Calculated properties

Task: estimate the r²SCAN shifted to the HSE06 gap result for SrAl₃CmO₇ (space group Cmm2).
Answer: long-wavelength refractive index 1.74, electronic dielectric constant 3.02, RI at 589 nm 1.76, optical birefringence (λ → ∞) 0.030, Δn(589 nm) 0.032 and Abbe number 56

Task: estimate the r²SCAN shifted to the HSE06 gap result for Ba₂Ta₂O₇ (space group Cmcm).
Answer: long-wavelength refractive index 2.04, electronic dielectric constant 4.16, RI at 589 nm 2.09, optical birefringence (λ → ∞) 0.071, Δn(589 nm) 0.077 and Abbe number 33

Q: What does r²SCAN+rVV10 shifted to the HSE06 gap give for BaAgSeBr (space group R3̄m)?
A: The long-wavelength refractive index is 2.21, the electronic dielectric constant is 4.90, the RI at 589 nm is 2.37, the optical birefringence (λ → ∞) is 0.066, the Δn(589 nm) is 0.121 and the direct optical absorption onset E_onset at 1 μm⁻¹ is 2.50 eV.

Q: What does r²SCAN shifted to the HSE06 gap give for monoclinic HfO2 (space group P21/c)?
A: The long-wavelength refractive index is 2.06, the electronic dielectric constant is 4.26, the RI at 589 nm is 2.10, the optical birefringence (λ → ∞) is 0.070, the Δn(589 nm) is 0.074 and the Abbe number is 49.
In experiments on HfO2 (monoclinic, P21/c), the refractive index is 1.88 (film, at 630 nm, sputtered 120 min, 410 nm thick, spectrophotometry). In experiments on HfO2 (phase not stated), the electronic permittivity is 4 (refractive index squared).

Task: estimate the r²SCAN shifted to the HSE06 gap result for Cu₆PaO₈Cl (space group Fm3̄m).
Answer: long-wavelength refractive index 2.23, electronic dielectric constant 4.99, RI at 589 nm 2.37, Abbe number 10, direct optical absorption onset E_onset at 1 μm⁻¹ 3.31 eV and calculated optical absorption onset relative to E_g 0.21 eV

Q: What does r²SCAN+rVV10 shifted to the HSE06 gap give for C₁₂H₈CdN₈S₂ (space group P1̄)?
A: The long-wavelength refractive index is 1.87, the electronic dielectric constant is 3.49, the RI at 589 nm is 1.92, the optical birefringence (λ → ∞) is 0.532, the Δn(589 nm) is 0.591 and the Abbe number is 23.

Task: estimate the r²SCAN shifted to the HSE06 gap result for Rb₃Cm(PO₄)₂ (space group P3̄m1).
Answer: long-wavelength refractive index 1.61, electronic dielectric constant 2.60, RI at 589 nm 1.63, optical birefringence (λ → ∞) 0.005, Δn(589 nm) 0.006 and Abbe number 72

Q: What does r²SCAN shifted to the HSE06 gap give for CsLiTiO₃ (space group Cmcm)?
A: The long-wavelength refractive index is 1.79, the electronic dielectric constant is 3.19, the RI at 589 nm is 1.82, the optical birefringence (λ → ∞) is 0.085, the Δn(589 nm) is 0.091 and the Abbe number is 37.

Task: estimate the r²SCAN shifted to the HSE06 gap result for AgScS₂ (space group C2/m).
Answer: long-wavelength refractive index 2.61, electronic dielectric constant 6.84, RI at 589 nm 2.86, optical birefringence (λ → ∞) 0.165, Δn(589 nm) 0.219 and direct optical absorption onset E_onset at 1 μm⁻¹ 2.87 eV

Task: estimate the r²SCAN+rVV10 shifted to the HSE06 gap result for RbPuSnBr₆ (space group P1).
Answer: long-wavelength refractive index 1.89, electronic dielectric constant 3.57, RI at 589 nm 1.93, optical birefringence (λ → ∞) 0.087, Δn(589 nm) 0.098 and Abbe number 30

Task: estimate the r²SCAN shifted to the HSE06 gap result for iridium diselenide (IrSe₂) (space group Pnma).
Answer: long-wavelength refractive index 4.04, electronic dielectric constant 16.3, RI at 589 nm 5.08, optical birefringence (λ → ∞) 0.360, Δn(589 nm) 0.558 and direct optical absorption onset E_onset at 1 μm⁻¹ 1.11 eV

Task: estimate the r²SCAN+rVV10 shifted to the HSE06 gap result for NaBaNpCl6 (space group P-31c).
Answer: long-wavelength refractive index 1.65, electronic dielectric constant 2.71, RI at 589 nm 1.67, optical birefringence (λ → ∞) 0.027, Δn(589 nm) 0.032 and Abbe number 44

Q: What does r²SCAN+rVV10 shifted to the HSE06 gap give for C24H26N4 (space group P-1)?
A: The long-wavelength refractive index is 1.82, the electronic dielectric constant is 3.29, the RI at 589 nm is 1.88, the optical birefringence (λ → ∞) is 0.503, the Δn(589 nm) is 0.601 and the Abbe number is 15.

Task: estimate the r²SCAN shifted to the HSE06 gap result for Na₃BiCr₂S₆ (space group C2/m).
Answer: long-wavelength refractive index 2.63, electronic dielectric constant 6.91, RI at 589 nm 3.04, optical birefringence (λ → ∞) 0.273, Δn(589 nm) 0.521 and direct optical absorption onset E_onset at 1 μm⁻¹ 2.05 eV

Q: What does r²SCAN+rVV10 shifted to the HSE06 gap give for C18H14N2O5 (space group Cmc21)?
A: The long-wavelength refractive index is 1.86, the electronic dielectric constant is 3.47, the RI at 589 nm is 1.96, the optical birefringence (λ → ∞) is 0.569, the Δn(589 nm) is 0.737 and the Abbe number is 9.7.

Q: What does r²SCAN+rVV10 shifted to the HSE06 gap give for Cs₂Pm₂ZrSe₆ (space group C2/m)?
A: The long-wavelength refractive index is 2.37, the electronic dielectric constant is 5.63, the RI at 589 nm is 2.62, the optical birefringence (λ → ∞) is 0.186, the Δn(589 nm) is 0.312 and the direct optical absorption onset E_onset at 1 μm⁻¹ is 2.87 eV.

Task: estimate the r²SCAN+rVV10 shifted to the HSE06 gap result for CsAuSe2 (space group P4/mbm).
Answer: long-wavelength refractive index 2.62, electronic dielectric constant 6.86, RI at 589 nm 3.21, optical birefringence (λ → ∞) 0.786, Δn(589 nm) 1.417 and direct optical absorption onset E_onset at 1 μm⁻¹ 2.16 eV

Q: What does r²SCAN+rVV10 shifted to the HSE06 gap give for RbTlOsCl₆ (space group C2)?
A: The long-wavelength refractive index is 1.97, the electronic dielectric constant is 3.90, the RI at 589 nm is 2.01, the optical birefringence (λ → ∞) is 0.114, the Δn(589 nm) is 0.249 and the direct optical absorption onset E_onset at 1 μm⁻¹ is 1.57 eV.

Q: What does r²SCAN+rVV10 shifted to the HSE06 gap give for RbSrBiBr₆ (space group P3̄1c)?
A: The long-wavelength refractive index is 1.87, the electronic dielectric constant is 3.51, the RI at 589 nm is 1.94, the optical birefringence (λ → ∞) is 0.010, the Δn(589 nm) is 0.012 and the Abbe number is 18.

Task: estimate the r²SCAN shifted to the HSE06 gap result for NaMnSb (space group P4/nmm).
Answer: long-wavelength refractive index 3.01, electronic dielectric constant 9.08, RI at 589 nm 3.74, optical birefringence (λ → ∞) 0.221, Δn(589 nm) 0.197 and direct optical absorption onset E_onset at 1 μm⁻¹ 1.72 eV

Task: estimate the r²SCAN shifted to the HSE06 gap result for Ag2MgNpS4 (space group P2/m).
Answer: long-wavelength refractive index 2.73, electronic dielectric constant 7.43, RI at 589 nm 3.18, optical birefringence (λ → ∞) 0.184, Δn(589 nm) 0.351 and direct optical absorption onset E_onset at 1 μm⁻¹ 2.00 eV

Q: What does r²SCAN shifted to the HSE06 gap give for CuFeRh4Se8 (space group F-43m)?
A: The long-wavelength refractive index is 4.50, the electronic dielectric constant is 20.3, the RI at 589 nm is 4.00, the direct optical absorption onset E_onset at 1 μm⁻¹ is 1.05 eV, the calculated optical absorption onset relative to E_g is 0.10 eV and the direct optical absorption onset E_onset at 10 μm⁻¹ is 1.08 eV.

Q: What does r²SCAN+rVV10 shifted to the HSE06 gap give for CsPaTe₂Cl (space group P2₁/m)?
A: The long-wavelength refractive index is 2.19, the electronic dielectric constant is 4.78, the RI at 589 nm is 2.32, the optical birefringence (λ → ∞) is 0.280, the Δn(589 nm) is 0.358 and the direct optical absorption onset E_onset at 1 μm⁻¹ is 2.38 eV.

Q: What does r²SCAN+U shifted to the HSE06 gap give for MnCmGeO₅ (space group P1̄)?
A: The long-wavelength refractive index is 2.03, the electronic dielectric constant is 4.13, the RI at 589 nm is 2.09, the optical birefringence (λ → ∞) is 0.152, the Δn(589 nm) is 0.181 and the Abbe number is 25.

Task: estimate the r²SCAN shifted to the HSE06 gap result for CdBeS₂ (space group Pmc2₁).
Answer: long-wavelength refractive index 2.29, electronic dielectric constant 5.23, RI at 589 nm 2.38, optical birefringence (λ → ∞) 0.081, Δn(589 nm) 0.093 and Abbe number 19

Q: What does r²SCAN+rVV10 shifted to the HSE06 gap give for Cs₃BP₂ (space group C2/c)?
A: The long-wavelength refractive index is 2.19, the electronic dielectric constant is 4.78, the RI at 589 nm is 2.44, the optical birefringence (λ → ∞) is 0.500, the Δn(589 nm) is 0.836 and the direct optical absorption onset E_onset at 1 μm⁻¹ is 2.56 eV.

Task: estimate the r²SCAN+rVV10 shifted to the HSE06 gap result for PaO2Br (space group Cmcm).
Answer: long-wavelength refractive index 2.06, electronic dielectric constant 4.25, RI at 589 nm 2.13, optical birefringence (λ → ∞) 0.106, Δn(589 nm) 0.142 and Abbe number 20

Q: What does r²SCAN shifted to the HSE06 gap give for Li3Y2BiSe6 (space group C2/m)?
A: The long-wavelength refractive index is 2.69, the electronic dielectric constant is 7.23, the RI at 589 nm is 2.93, the optical birefringence (λ → ∞) is 0.106, the Δn(589 nm) is 0.142 and the Abbe number is 9.0.

Q: What does r²SCAN shifted to the HSE06 gap + SOC give for BiPtF7 (space group P21/c)?
A: The long-wavelength refractive index is 1.80, the electronic dielectric constant is 3.22, the RI at 589 nm is 1.84, the optical birefringence (λ → ∞) is 0.033, the Δn(589 nm) is 0.040 and the Abbe number is 24.

Q: What does r²SCAN+rVV10 shifted to the HSE06 gap give for BaAg₂Se₂ (space group I4/mmm)?
A: The long-wavelength refractive index is 2.80, the electronic dielectric constant is 7.85, the RI at 589 nm is 3.33, the optical birefringence (λ → ∞) is 0.308, the Δn(589 nm) is 0.475 and the direct optical absorption onset E_onset at 1 μm⁻¹ is 1.75 eV.

Q: What does r²SCAN+rVV10 shifted to the HSE06 gap give for C5H4ClNO3S (space group P21/c)?
A: The long-wavelength refractive index is 1.80, the electronic dielectric constant is 3.22, the RI at 589 nm is 1.83, the optical birefringence (λ → ∞) is 0.366, the Δn(589 nm) is 0.406 and the Abbe number is 28.

Task: estimate the r²SCAN shifted to the HSE06 gap result for barium trimolybdate (BaMo₃O₁₀) (space group P2₁/c).
Answer: long-wavelength refractive index 2.20, electronic dielectric constant 4.83, RI at 589 nm 2.28, optical birefringence (λ → ∞) 0.075, Δn(589 nm) 0.085 and Abbe number 20